Task: estimate the r2SCAN result for MnN₄Na₂U [P2/m, monoclinic].
Answer: ΔEf -0.82 eV per atom

Q: What does r2SCAN give for LaScNi2Si2 [P-3m1]?
A: The ΔEf is -0.84 eV per atom.